r2SCAN+rVV10 gives C9H6BrNO in P21/c a mean Bader atomic volume of carbon of 10.3 Å^3, a mean Bader atomic volume of hydrogen of 6.1 Å^3, a mean Bader atomic volume of oxygen of 13.1 Å^3, a mean Bader atomic volume of nitrogen of 15.2 Å^3 and a mean Bader atomic volume of bromine of 36.9 Å^3.